Computed values

DFT (r2SCAN) gives monoclinic LiGe2VO6 (P21/c) an incompressibility of 104 GPa. DFT (r2SCAN) predicts that monoclinic Ba3La2Sb4 (P21/m) has a volume of 38.4 Å³ per atom. r²SCAN+rVV10 gives triclinic (AsF3)(BF3) (P1) a ρ_calc of 3.00 g/cm³, an E_compound − E_competing phases of 8 meV per atom and a cohesive energy of the solid of 4.48 eV per atom. r²SCAN+rVV10 with HSE06 band edges gives a lithium atom occupying a zinc lattice site (Li_Zn) in orthorhombic Cd2ZnSe2S (Cmc21) (growth conditions giving the lowest defect formation energy) a defect formation energy of the 0 charge state for E_F at the valence band edge of 1.09 eV and a defect formation energy of the -1 charge state for E_F at the valence band edge of 1.18 eV. r²SCAN+U predicts that trigonal Sr3Mn2ZrO9 (P-3m1) has an E_f of -2.92 eV per atom. DFT (LDA) gives tetragonal LuSeF (P4/nmm) (constrained to the LaSeF lattice) a calculated energy band gap of 1.52 eV. rev-vdW-DF2 gives rhombohedral Pt11SiS24 (R-3) a net spin moment of 0.00 μB/atom. DFT (r2SCAN) predicts that tetragonal La2NiAu3Sn4 (P-4m2) has an electronic DOS at the Fermi energy of 0.49 per eV per atom. DFT (r2SCAN) gives KTaN2 (I-42d) a ρ_calc of 5.61 g/cm³, an E_compound − E_competing phases of 7 meV per atom and a cohesive energy of the solid of 5.71 eV per atom. DFT-PBEsol predicts that orthorhombic Mg2ZnSTe2 (Imm2) (remark: doubtful) has a direction-averaged hole mass m_h (harmonic mean) of 0.369 m0. DFT (r2SCAN) predicts that rhombohedral Na3Sc3ZrSe8 (R-3m) has an E_f of -1.79 eV per atom. r²SCAN+U gives tetragonal RbTl2NpF8 (I-4m2) an unsigned on-site spin magnetic moment (Np, w/ SOC) of 1.72 Bohr magnetons and a net spin magnetisation including spin-orbit coupling of 1.89 μB per formula unit.